Crystal	Symmetry	Method	Heat capacity at constant volume (50 K) [J/(mol K)]	Heat capacity at constant volume (100 K) [J/(mol K)]	Heat capacity at constant volume (200 K) [J/(mol K)]	Heat capacity at constant volume (298 K) [J/(mol K)]	Heat capacity at constant volume (600 K) [J/(mol K)]	Heat capacity at constant volume (1000 K) [J/(mol K)]
NaCl-type terbium nitride (TbN)	-	r²SCAN	9.2	21.8	36.2	42.4	47.8	49.0
MgAl2Te2Se2	P1	r²SCAN+rVV10	58.1	102.9	145.6	159.6	170.8	172.9